First-principles data

DFT-r2SCAN gives TlPdInF6 (C2, #5) a formation energy from the elements of -2.08 eV per atom.
DFT-r2SCAN predicts that V2O5 (P4/n) has a total (electronic + ionic) dielectric constant of 31.5. Measurements on V2O5 (Pmmn) find a static permittivity of 13.84.
r²SCAN+U predicts that CrSnSbO6 (P4_2nm, #102) has a Cr RMS displacement per axis at 0 K of 0.035 Å, a Sn RMS displacement per axis at 0 K of 0.029 Å, a Sb RMS displacement per axis at 0 K of 0.027 Å and an O RMS displacement per axis at 0 K of 0.052 Å.
r²SCAN+rVV10 predicts that Pa3Sb4 (I-43d, #220) has a n(Pa 6d) per atom summed over filled states of 3.0, a n(Pa 5f) per atom summed over filled states of 1.7, a band center ε_5f − E_F of occupied Pa states of -0.90 eV, a n(Sb 5s) per atom summed over filled states of 1.4, a band center ε_5s − E_F of occupied Sb states of -9.50 eV and a n(Sb 5p) per atom summed over filled states of 3.2.
r²SCAN shifted to the HSE06 gap predicts that MgBeS2 (Cm, #8) has a direct-transition absorption onset at α = 1 × 10⁴ cm⁻¹ of 5.01 eV, a computed onset–gap separation (E_onset − E_gap) of 0.71 eV, a direct-transition absorption onset at α = 10 × 10⁴ cm⁻¹ of 5.78 eV, an α_dir(589 nm) of 0.00 per μm and a limiting efficiency of a 0.5-micrometre-thick solar cell based on the direct absorption spectrum of 0.0 %.
r²SCAN+rVV10 predicts that TaMo2Te6 (C2/m, #12) has an elastic constant C44 of 33.8 GPa, an elastic constant C55 of 14.5 GPa, an elastic constant C66 of 22.2 GPa, an elastic constant C15 of 2.9 GPa, an elastic constant C25 of 1.5 GPa and an elastic constant C35 of 28.7 GPa.
r²SCAN + SOC gives Fe4Co (R-3m) a spin part of the magnetisation of 2.52 T.
DFT-r2SCAN gives HfRuZn4 (F-43m, #216) an n-type DOS effective mass of 4.1 mₑ, a N_c at 300 K of 2.1e+20 per cm³, an energy separation between the two lowest conduction bands of 0.23 eV, an effective hole mass of 0.22 mₑ, a m_h* (DOS) of 0.68 mₑ and a 300 K effective density of valence-band states N_V of 1.4e+19 per cm³.
DFT-r2SCAN gives Sr2PdAg3Ga4 (P-4m2, #115) an incompressibility of 65 GPa.
DFT-r2SCAN predicts that Zr2Fe3Ga4 (Fmmm) has a net magnetic moment μ of 0.57 μB/atom.
DFT-r2SCAN predicts that TeO2 (Fdd2, #43) (remark: signs depend on the cell's orientation) has a r42 Pockels coefficient of -6.32 pm/V, a r51 Pockels coefficient of -4.77 pm/V, a r33 Pockels coefficient of -4.72 pm/V, a r13 Pockels coefficient of -1.67 pm/V and a r23 Pockels coefficient of -1.66 pm/V.
r²SCAN with HSE06 band edges predicts that a Ca vacancy defect in baghdadite (Ca3ZrSi2O9) (4e site at (0.36, 0.08, 0.39), most favorable growth conditions for the defect) has a formation energy (charge +4, Fermi level at VBM) of 1.64 eV, a formation energy (charge +3, Fermi level at VBM) of 1.68 eV, a formation energy (charge +2, Fermi level at VBM) of 1.75 eV, a formation energy (charge +1, Fermi level at VBM) of 2.79 eV, a formation energy (charge -1, Fermi level at VBM) of 5.10 eV and a formation energy (charge -2, Fermi level at VBM) of 6.96 eV.